Simulation summary

Ti6FeIn2 (Amm2, orthorhombic)
functional: r2SCAN
partial DOS of Ti 3d states at EF per eV and Ti atom: 0.91
partial DOS of Fe 3d states at EF per eV and Fe atom: 0.48
partial DOS of In 5s states at EF per eV and In atom: 0.011
partial DOS of In 5p states at EF per eV and In atom: 0.16

CeB4 (P4/mbm)
functional: r2SCAN
partial DOS of Ce 5d states at EF per eV and Ce atom: 0.28
partial DOS of Ce 4f states at EF per eV and Ce atom: 2.09
partial DOS of B 2p states at EF per eV and B atom: 0.097